DFT (r2SCAN) gives rhombohedral Al1 La2 Rh3 [R-3m] a nearest neighbours (Rh–Al) of 2.58 Å and a nearest neighbours (La–Rh) of 2.87 Å.
DFT (r2SCAN) predicts that monoclinic Nb1 O4 Sc1 [C2/m] has a nearest neighbours (Nb–O) of 1.81 Å and a nearest neighbours (Sc–O) of 2.02 Å.
r²SCAN+rVV10 predicts that monoclinic Ag1 Pu1 Rb1 S2 Se1 [P21/m] has a nearest neighbours (Ag–S) of 2.53 Å, a nearest neighbours (Ag–Se) of 2.69 Å, a nearest neighbours (Pu–S) of 2.71 Å and a nearest neighbours (Rb–S) of 3.35 Å.
DFT (r2SCAN) gives tetragonal As2 Ca1 F2 Fe2 Sr1 [P4mm] a nearest neighbours (Ca–F) of 2.35 Å, a nearest neighbours (Fe–As) of 2.44 Å and a nearest neighbours (Sr–F) of 2.47 Å.
r²SCAN+rVV10 gives K2HBr [Pnma] a nearest neighbours (K–H) of 2.69 Å and a nearest neighbours (K–Br) of 3.28 Å.
DFT (r2SCAN) gives cubic Cr1 Ga1 V6 [Pm-3] a nearest neighbours (V–V) of 2.30 Å, a nearest neighbours (V–Cr) of 2.63 Å and a nearest neighbours (V–Ga) of 2.66 Å.
r²SCAN+rVV10 gives monoclinic Br1 Cl2 Rb1 Zn1 [P21/m] a nearest neighbours (Zn–Cl) of 2.19 Å, a nearest neighbours (Zn–Br) of 2.35 Å and a nearest neighbours (Rb–Cl) of 3.29 Å.
DFT (r2SCAN) predicts that tetragonal Al2 Co1 V1 [P4/mmm] has a nearest neighbours (Co–Al) of 2.43 Å and a nearest neighbours (V–Al) of 2.71 Å.
DFT (r2SCAN) gives cubic I1 Li1 O6 Ra2 [Fm-3m] a nearest neighbours (I–O) of 1.90 Å, a nearest neighbours (Li–O) of 2.29 Å and a nearest neighbours (Ra–O) of 2.97 Å.
r²SCAN+U+rVV10 predicts that triclinic Br8 Li2 Mo1 Rb1 [P-1] has a nearest neighbours (Li–Br) of 2.48 Å, a nearest neighbours (Mo–Br) of 2.48 Å and a nearest neighbours (Rb–Br) of 3.44 Å.
r²SCAN+U predicts that V2O3F3 [P1] has a nearest neighbours (V–O) of 1.62 Å and a nearest neighbours (V–F) of 1.85 Å.
DFT (r2SCAN) gives cubic Ir1 Pt4 U1 [F-43m] a nearest neighbours (Pt–Pt) of 2.62 Å, a nearest neighbours (Ir–Pt) of 3.08 Å and a nearest neighbours (U–Pt) of 3.09 Å.